r2SCAN run on Zn6SSe5 (space group Cm, no. 8) finished: volume of the unit cell (24 atoms) = 532.0 Å³
r2SCAN run on Li5VB4 (space group R-3m, no. 166) finished: unit cell volume (hexagonal axes) = 388.2 Å³, number of formula units Z = 3
PBE run on AuIn (space group P-3m1, no. 164) finished: unit cell volume = 97.79 Å³, number of formula units Z = 2
r2SCAN run on LiPtH2 (space group Pmmm, no. 47) finished: unit cell volume (Z = 1) = 37.28 Å³, volume per atom = 9.320 Å³
r2SCAN+U run on manganese(II) chloride (space group Pbcn, no. 60) finished: cell volume V (Z = 4) = 266.8 Å³
r2SCAN+U run on Cs2WBrF6 (space group C2/m) finished: cell volume V (20 atoms) = 468.8 Å³
r2SCAN run on BaHfIrAl (space group F-43m, no. 216) finished: unit cell volume (Z = 4) = 325.6 Å³, volume per atom = 20.35 Å³
PET-OMat-S (machine-learned potential) run on BaPt3B (space group P4mm) finished: unit-cell volume (Z = 1) = 89.92 Å³
LDA run on ordered In0.5Al0.5Si (space group P4/mmm, no. 123) finished: volume of the unit cell = 71.78 Å³, number of atoms in the cell = 4, volume per atom = 17.95 Å³
r2SCAN run on GaNbWO6 (space group P4/nmm, no. 129) finished: unit cell volume = 246.6 Å³, number of atoms in the cell = 18
r2SCAN run on YHfCoAs2 (space group P6_3mc, no. 186) finished: unit cell volume = 187.1 Å³, number of formula units Z = 2
SevenNet-l3i5 (machine-learned potential) run on BiInF6 (space group P3) (remark: doubtful: it relaxed to a cell whose proportions differ from the given one's by over 8%) finished: volume of the unit cell (Z = 3) = 454.2 Å³
PBEsol run on ZnTiSb2 (space group R3m, no. 160) finished: unit cell volume (hexagonal axes, 12 atoms) = 352.2 Å³
MACE-MPA-0 (machine-learned potential) run on Cs4PtO4 (space group C2/m, no. 12) finished: cell volume = 470.0 Å³, number of atoms in the cell = 18
r2SCAN+SOC run on YZrZnCd (space group I4/mmm) finished: unit cell volume (16 atoms) = 352.9 Å³
PBEsol run on Au2Cu2InSb (space group I4mm, no. 107) finished: unit cell volume = 212.9 Å³, number of formula units Z = 2